At the r2SCAN with HSE06 band edges level, O replacing N (O_N) in Sr₃WN₄ [Pmn2₁] (Wyckoff position 4b at (0.2, 0.69, 0.55), most favourable chemical potential limit for the defect) shows a defect formation energy of the +1 charge state for E_F at the valence band edge of -0.73 eV and a defect formation energy of the -1 charge state for E_F at the valence band edge of 4.50 eV.

At the r2SCAN with HSE06 band edges level, a missing Be atom (V_Be) in Na₂BeSiO₄ [P2₁/c] (under the most favorable growth conditions for the defect) shows a defect formation energy of the +2 charge state for E_F at the valence band edge of 3.30 eV, a defect formation energy of the -1 charge state for E_F at the valence band edge of 5.12 eV and a defect formation energy of the -2 charge state for E_F at the valence band edge of 8.48 eV.

According to r2SCAN+rVV10 with HSE06 band edges, a missing P atom (V_P) in Sr₃In₂P₄ [Pnnm] (4g site at (0.24, 0.57, 0), under growth conditions most favorable to the defect) has a defect formation energy of the +3 charge state for E_F at the valence band edge of 1.42 eV, a defect formation energy of the +2 charge state for E_F at the valence band edge of 0.88 eV, a defect formation energy of the +1 charge state for E_F at the valence band edge of 0.45 eV and a defect formation energy of the -1 charge state for E_F at the valence band edge of 2.46 eV.

At the r2SCAN+rVV10 with HSE06 band edges level, a missing Cd atom (V_Cd) in Cd₈Te₇Se [F4̄3m] (16e site, x = 0.62, y = 0.62, z = 0.62, in the growth limit that most favours the defect) shows a defect formation energy of the +2 charge state for E_F at the valence band edge of 1.79 eV, a defect formation energy of the +1 charge state for E_F at the valence band edge of 2.62 eV, a defect formation energy of the 0 charge state for E_F at the valence band edge of 2.02 eV, a defect formation energy of the -1 charge state for E_F at the valence band edge of 2.32 eV and a defect formation energy of the -2 charge state for E_F at the valence band edge of 2.70 eV.

According to r2SCAN with HSE06 band edges, F replacing O (F_O) in SrMoO₄ [P2₁/c] (4e site, x = 0.34, y = 0.6, z = 0.01, in the growth limit that most favours the defect) (remark: further charges may be stable) has a defect formation energy of the +1 charge state for E_F at the valence band edge of -2.53 eV and a defect formation energy of the 0 charge state for E_F at the valence band edge of 1.64 eV.

At the r2SCAN with HSE06 band edges level, F replacing O (F_O) in Ag₅(PO₄)Se [P4/nmm] (under the most favorable growth conditions for the defect) shows a defect formation energy of the +1 charge state for E_F at the valence band edge of -0.40 eV and a defect formation energy of the 0 charge state for E_F at the valence band edge of 0.93 eV.

At the r2SCAN with HSE06 band edges level, Mo vacancy in MoO3 [Pna21] (in the growth that favours it most) (remark: further charges may be stable) shows a defect formation energy of the -6 charge state for E_F at the valence band edge of 21.12 eV.

At the r2SCAN+rVV10 with HSE06 band edges level, Br replacing Se (Br_Se) in Ga₇Se₁₀ [R32] (Wyckoff position 9d at (0.59, 0, 0), chemical potential limit that minimizes the defect formation energy) (remark: further charges may be stable) shows a defect formation energy of the +1 charge state for E_F at the valence band edge of -0.56 eV, a defect formation energy of the 0 charge state for E_F at the valence band edge of 1.29 eV and a defect formation energy of the -1 charge state for E_F at the valence band edge of 3.11 eV.

At the r2SCAN with HSE06 band edges level, V on Sc's site in Sc2W3O12 [Pbcn] (in the growth that favours it most) shows a defect formation energy of the +2 charge state for E_F at the valence band edge of -3.91 eV, a defect formation energy of the +1 charge state for E_F at the valence band edge of -2.27 eV, a defect formation energy of the 0 charge state for E_F at the valence band edge of 0.45 eV and a defect formation energy of the -1 charge state for E_F at the valence band edge of 4.78 eV.

According to r2SCAN with HSE06 band edges, N replacing Se (N_Se) in Sc₂Se₂S [C2/m] (under the most favorable growth conditions for the defect) has a defect formation energy of the 0 charge state for E_F at the valence band edge of 2.25 eV and a defect formation energy of the -1 charge state for E_F at the valence band edge of 2.27 eV.

According to r2SCAN with HSE06 band edges, C on O's site in α-PbO2-type GeO2 [Pbcn] (in the growth that favours it most) (remark: further charges may be stable) has a defect formation energy of the +1 charge state for E_F at the valence band edge of 2.09 eV, a defect formation energy of the 0 charge state for E_F at the valence band edge of 4.37 eV and a defect formation energy of the -1 charge state for E_F at the valence band edge of 7.45 eV.

According to r2SCAN with HSE06 band edges, Te replacing As (Te_As) in FeSi₄As₄ [P1] (Wyckoff site 1a, (x, y, z) = (0.33, 0.23, 0.77), atomic chemical potentials minimizing the defect formation energy) (remark: further charges may be stable) has a defect formation energy of the +1 charge state for E_F at the valence band edge of -0.20 eV and a defect formation energy of the -1 charge state for E_F at the valence band edge of 3.16 eV.

According to r2SCAN+rVV10 with HSE06 band edges, N replacing Te (N_Te) in ZnBeTe₂ [Pmn2₁] (Wyckoff site 2a, (x, y, z) = (0, 0.39, 0.27), atomic chemical potentials minimizing the defect formation energy) has a defect formation energy of the 0 charge state for E_F at the valence band edge of 3.28 eV and a defect formation energy of the -1 charge state for E_F at the valence band edge of 3.34 eV.

According to r2SCAN with HSE06 band edges, a missing Sn atom (V_Sn) in wurtz-stannite Cu₂CdSnS₄ (under the most favorable growth conditions for the defect) has a defect formation energy of the 0 charge state for E_F at the valence band edge of 3.35 eV.

At the r2SCAN with HSE06 band edges level, B vacancy in cristobalite-type BAsO4 [I-4] (in the growth that favours it most) (remark: further charges may be stable) shows a defect formation energy of the -3 charge state for E_F at the valence band edge of 17.32 eV.

According to r2SCAN+rVV10 with HSE06 band edges, the Te self-interstitial (Teᵢ) in HgBeTe₂ [I4̄2d] (under the most favorable growth conditions for the defect) has a defect formation energy of the +2 charge state for E_F at the valence band edge of 1.82 eV, a defect formation energy of the +1 charge state for E_F at the valence band edge of 2.06 eV, a defect formation energy of the 0 charge state for E_F at the valence band edge of 2.59 eV, a defect formation energy of the -1 charge state for E_F at the valence band edge of 4.45 eV and a defect formation energy of the -2 charge state for E_F at the valence band edge of 5.96 eV.

According to r2SCAN with HSE06 band edges, a missing As atom (V_As) in Hg₂Ge₂AsP₃ [C2] (under the most favorable growth conditions for the defect) has a defect formation energy of the +3 charge state for E_F at the valence band edge of 1.94 eV, a defect formation energy of the 0 charge state for E_F at the valence band edge of 1.63 eV and a defect formation energy of the -1 charge state for E_F at the valence band edge of 1.64 eV.

At the r2SCAN+rVV10 with HSE06 band edges level, Sn on Ga's site in wurtzite GaSb [P63mc] (in the growth that favours it most) shows a defect formation energy of the +1 charge state for E_F at the valence band edge of 0.19 eV, a defect formation energy of the 0 charge state for E_F at the valence band edge of 0.92 eV and a defect formation energy of the -1 charge state for E_F at the valence band edge of 1.87 eV.

According to r2SCAN+rVV10 with HSE06 band edges, N on Se's site in Cd4ZnSe5 [R3m] (site 3a at 0 0 0.65, in the growth that favours it most) (remark: further charges may be stable) has a defect formation energy of the -1 charge state for E_F at the valence band edge of 3.52 eV.

According to r2SCAN+rVV10 with HSE06 band edges, Sb replacing Sn (Sb_Sn) in kesterite Ag₂ZnSnTe₄ (under the most favorable growth conditions for the defect) has a defect formation energy of the +1 charge state for E_F at the valence band edge of 0.43 eV, a defect formation energy of the 0 charge state for E_F at the valence band edge of 0.77 eV and a defect formation energy of the -1 charge state for E_F at the valence band edge of 1.57 eV.

At the r2SCAN+rVV10 with HSE06 band edges level, the Bi self-interstitial (Biᵢ) in BiScTe₃ [R3m] (under the most favorable growth conditions for the defect) (remark: further charges may be stable) shows a defect formation energy of the -1 charge state for E_F at the valence band edge of 3.09 eV.

According to r2SCAN with HSE06 band edges, In vacancy in In2AlN3 [Cmc21] (in equilibrium with the phases into which the crystal would decompose) (remark: further charges may be stable) has a defect formation energy of the -3 charge state for E_F at the valence band edge of 11.68 eV.

At the r2SCAN with HSE06 band edges level, P replacing S (P_S) in InS [Pnnm] (under the most favorable growth conditions for the defect) (remark: further charges may be stable) shows a defect formation energy of the +2 charge state for E_F at the valence band edge of 0.73 eV, a defect formation energy of the +1 charge state for E_F at the valence band edge of 0.71 eV and a defect formation energy of the -1 charge state for E_F at the valence band edge of 2.25 eV.

According to r2SCAN with HSE06 band edges, Zr replacing Tb (Zr_Tb) in Tb₃Cu₃Sb₄ [I4̄3d] (under the most favorable growth conditions for the defect) (remark: further charges may be stable) has a defect formation energy of the +1 charge state for E_F at the valence band edge of 0.18 eV and a defect formation energy of the 0 charge state for E_F at the valence band edge of 0.75 eV.

At the r2SCAN with HSE06 band edges level, O replacing Se (O_Se) in PtGeSe [Pca2₁] (under the most favorable growth conditions for the defect) shows a defect formation energy of the 0 charge state for E_F at the valence band edge of 1.56 eV.

According to r2SCAN with HSE06 band edges, the Mg self-interstitial (Mgᵢ) in Mg₂ZnO₃ [Cmc2₁] (under the most favorable growth conditions for the defect) (remark: further charges may be stable) has a defect formation energy of the +2 charge state for E_F at the valence band edge of -2.35 eV.

According to r2SCAN with HSE06 band edges, the O self-interstitial (Oᵢ) in Pr₄Ga₂O₉ [P2₁/c] (under the most favorable growth conditions for the defect) has a defect formation energy of the 0 charge state for E_F at the valence band edge of 1.55 eV, a defect formation energy of the -1 charge state for E_F at the valence band edge of 3.96 eV and a defect formation energy of the -2 charge state for E_F at the valence band edge of 5.88 eV.

According to r2SCAN with HSE06 band edges, a Cu interstitial (Cuᵢ) in zinc blende BN (under the most favorable growth conditions for the defect) has a defect formation energy of the +1 charge state for E_F at the valence band edge of 11.03 eV and a defect formation energy of the 0 charge state for E_F at the valence band edge of 15.60 eV.

At the r2SCAN+rVV10 with HSE06 band edges level, Li replacing Mg (Li_Mg) in MgZnTe₂ [P4̄m2] (under the most favorable growth conditions for the defect) (remark: further charges may be stable) shows a defect formation energy of the 0 charge state for E_F at the valence band edge of 0.97 eV and a defect formation energy of the -1 charge state for E_F at the valence band edge of 1.35 eV.

At the r2SCAN+rVV10 with HSE06 band edges level, Cl replacing S (Cl_S) in Rb₂S₂ [P6̄2m] (4h position, fractional coordinates 1/3, 2/3, 0.18, in the growth environment where the defect forms most easily) (remark: further charges may be stable) shows a defect formation energy of the -1 charge state for E_F at the valence band edge of 2.02 eV.

At the r2SCAN with HSE06 band edges level, C replacing As (C_As) in SrZnAsF [P4/nmm] (under the most favorable growth conditions for the defect) (remark: further charges may be stable) shows a defect formation energy of the 0 charge state for E_F at the valence band edge of 3.02 eV and a defect formation energy of the -1 charge state for E_F at the valence band edge of 3.42 eV.

At the r2SCAN with HSE06 band edges level, the F self-interstitial (Fᵢ) in SrCuSF [P4/nmm] (under the most favorable growth conditions for the defect) (remark: further charges may be stable) shows a defect formation energy of the 0 charge state for E_F at the valence band edge of 2.17 eV and a defect formation energy of the -1 charge state for E_F at the valence band edge of 2.74 eV.